Crystal & Symmetry & Case & Method & Remark & Result \\
\hline
In2PAs & Pca21 & (100) surface, 10.9 Å film & r²SCAN+rVV10 & - & computed direct gap E$_g$,dir 0.781 eV \\
Ag$_3$AsS$_4$ & I-42m, tetragonal & - & r²SCAN & has imaginary modes & highest phonon frequency ω$_{max}$ 385 cm⁻¹; highest Γ-point LO phonon wavenumber 381 cm⁻¹ \\
Cd$_2$MnTe$_3$ & P6$_3$mc, hexagonal & - & PBEsol & not the ground state & elastic constant C$_{33}$ 67.68 GPa; elastic constant C$_{44}$ 10.52 GPa; highest spin magnetic moment among all atomic sites 4.385 μ_B; ν$_{VRH}$ 0.363; speed of sound (longitudinal, polycrystalline) 3.246 km s⁻¹; transverse sound velocity v$_t$ of the polycrystalline aggregate 1.506 km s⁻¹ \\
Ca2RuIrO6 & C2/m & - & r²SCAN & - & computed minimum direct band gap 0.28 eV \\
HfGe$_2$SiO$_8$ & Pm, monoclinic & Ag$_\text{Si}$ defect, substituted fraction x = 1/4 & mTASK & - & total magnetization of the cell 1 μ_B; highest spin magnetic moment among all atomic sites 0.262 μ_B \\
MgHfPd$_2$ & Fm-3m, cubic & - & r²SCAN & - & B$_0$ 140 GPa \\
HfTi$_2$Ni$_3$PdAs$_4$ & Pm, monoclinic & - & r²SCAN & - & worst-axis resistivity scaling figure of merit ρ$_0$ × λ 232 ×10⁻¹⁶ Ω m² \\
LiMo$_2$O$_3$(PO$_4$)$_2$ & P2$_1$/m, monoclinic & - & r²SCAN+U & - & mean atoms-in-molecules (AIM) basin volume for Li 3.2 Å³; mean atoms-in-molecules (AIM) basin volume for Mo 9.2 Å³; mean atoms-in-molecules (AIM) basin volume for P 2.8 Å³; mean atoms-in-molecules (AIM) basin volume for O 15.4 Å³ \\